crystal, space group, case, method, remark, result
tetragonal Sr2PdAuN, P4/mmm, -, r²SCAN, -, E_f -0.67 eV/atom
trigonal CsKBaMnBr6, P3m1, -, HSE06, -, calculated energy gap 4.24 eV
RuSn2, I4/mcm, "Os substituting for Ru, 12.5% Os", HSE06, -, density of states N(E) averaged over approximately EF ± 0.4 eV 0.450 states/eV per atom
monoclinic C16H6N4O4, P21, -, PBE0, -, calculated lowest direct bandgap 2.792 eV
cuspidine (Ca4Si2O7F2), -, at T = 300 K, r²SCAN, -, 50% quantile of the κL-weighted phonon frequency distribution for a 100 nm grain size 63 cm⁻¹; 90% quantile of the κL-weighted phonon frequency distribution for a 100 nm grain size 357 cm⁻¹
tetragonal CrTaNbO6, P42nm, -, PBEsol+U, signs depend on the cell's orientation, piezoelectric stress constant (e15) -0.02 C/m²; piezoelectric stress constant (e31) 0.10 C/m²; piezoelectric stress constant (e33) -0.42 C/m²
Ca24Hf3IrO32, Pm-3m, -, r²SCAN, the magnetic order is undecided, maximum magnetic moment on an individual atom 0.51 Bohr magnetons; spontaneous magnetization 0.01 T; energy of the lowest non-ferromagnetic order relative to the ferromagnetic state 0.0 meV per magnetic atom
orthorhombic ErAuAl, Pnma, -, r²SCAN, -, bulk modulus B0 107 GPa
triclinic C4H5IN4O2, P-1, -, r2SCAN+rVV10, -, calculated energy gap 2.58 eV
triclinic La2CuMnO6, P-1, -, r2SCAN+rVV10, -, E_f -2.78 eV/atom
MgTeO4, Pbcn, -, r²SCAN, -, effective mass of electrons 0.43 m0
orthorhombic La5Sn13, Immm, Mössbauer signal from 119Sn nuclei, r²SCAN, -, average isomer shift relative to CaSnO3 or SnO2 2.26 mm/s
monoclinic GaHf5S8, C2/m, -, r²SCAN, -, elastic tensor component C46 6.2 GPa
tetragonal LaOF, P4/nmm, -, r2SCAN+rVV10, -, bulk modulus B0 130 GPa
AgCd2GaS4, Pmn21, holes, r2SCAN + SOC, -, "S (600 K, doping 1e+18 cm⁻³) 667 μV/K; S (600 K, doping 1e+19 cm⁻³) 470 μV/K; S (600 K, doping 1e+20 cm⁻³) 279 μV/K; S (600 K, doping 1e+21 cm⁻³) 122 μV/K"
Ta3NbRh4In2, Amm2, -, r²SCAN, -, wavenumber of the lowest-lying optical phonon at the Brillouin zone centre (negative if imaginary) 56.71 cm⁻¹
Sr3Mn2O6, I4/mmm, -, r2SCAN+U, -, one-dimensional rms displacement of Sr atoms at 0 K 0.038 angstrom; one-dimensional rms displacement of Mn atoms at 0 K 0.036 angstrom; one-dimensional rms displacement of O atoms at 0 K 0.059 angstrom
amorphous (Hf0.87Ti0.13)O2, -, -, r²SCAN, a learned potential made the glass, static k value 20.458
tetragonal Pd7Bi2SbAs2, I4/mmm, -, r²SCAN, -, interband contribution to ε2 at 0.5 eV 62; interband contribution to ε2 at 0.75 eV 47; interband contribution to ε2 at 1 eV 42; interband contribution to ε2 at 1.25 eV 47; interband contribution to ε2 at 1.5 eV 32; interband contribution to ε2 at 2 eV 22
monoclinic YV3O9, C2/c, -, r²SCAN, -, calculated density 2.69 g/cm^3; energy above the convex hull of competing phases 33 meV/atom; crystal binding energy relative to isolated atoms 6.18 eV/atom
tetragonal KLiFeBr4, I-4, -, r2SCAN+U+rVV10, -, absolute value of eQV_zz/h at the bromine nucleus 112 MHz; highest ν_NQR(Br) 56.2 MHz
tetragonal KLi2SbS4, I-42m, -, r²SCAN, -, effective hole mass parallel to the ab plane 2.8 m0; hole mass parallel to the c-axis 2.4 m0
rhombohedral Rb4CePm3S8, R-3m, -, r2SCAN+rVV10, 4f levels left out, calculated energy gap 0.67 eV
CaFeIrP2, I-4m2, -, r²SCAN, "The state that began with all its spins parallel has lost its moments, and lies 33 meV per spin above this order in r2SCAN, which is far less than parallel spins do in the model. So its spins don't follow the model, and none of these values can be relied on", Curie–Weiss θ -486 K